DFT results

At the r2SCAN meta-GGA level, Cd₂LuNaTe₄ (P-3m1, no. 164) shows a bulk modulus of 34 GPa.
According to r2SCAN meta-GGA, Nb-1212 (Cu₂GdNbO₈Sr₂) (I4/mcm, no. 140) has a bulk modulus of 144 GPa.
At the DFT (PBEsol) level, Ca₄IrLa₄Ru (I4/mmm, no. 139) shows a bulk modulus of 39 GPa.
At the r2SCAN+rVV10 level, As₄Ba₄Zr (P4₂/nmc, no. 137) shows a bulk modulus of 40 GPa.
According to DFT (PBEsol), C11b PdTi₂ has a bulk modulus of 156 GPa.
According to r2SCAN meta-GGA, Al₆Ga₃Zn₂ (R-3m, no. 166) has a bulk modulus of 80 GPa.
According to r2SCAN+rVV10, Ga₂SSi (I-42d, no. 122) has a bulk modulus of 71 GPa.
According to r2SCAN+U, MnFe3Sb2(PO4)6 (P1) has a bulk modulus of 52 GPa.
According to r2SCAN meta-GGA, LiPd2Ag (I4/mmm) has a bulk modulus of 112 GPa.
According to PET-OMat-S+D3(BJ) (machine-learned potential), As₂In₃Sb (P31m, no. 157) has a bulk modulus of 50 GPa.
According to SevenNet-l3i5 (machine-learned potential), Y3LuCo4 (Cm) has a bulk modulus of 64 GPa.
According to r2SCAN meta-GGA, GaPdSc (P6₃/mmc, no. 194) has a bulk modulus of 116 GPa.
At the SevenNet-0 (machine-learned potential) level, AgSe₂Y (P-42₁m, no. 113) shows a bulk modulus of 49 GPa.
At the r2SCAN meta-GGA level, AlCuLa₂Se₅ (Cmc2₁, no. 36) shows a bulk modulus of 64 GPa.
According to vdW-DF-C09, NaO₂Ta (P6₃/mmc, no. 194) has a bulk modulus of 166 GPa.
According to r2SCAN meta-GGA, As₃Sc₅ (Pnma, no. 62) has a bulk modulus of 91 GPa.